1. CuFeS2 (I-42d): PBE magnetic moment 0.00 μB/formula unit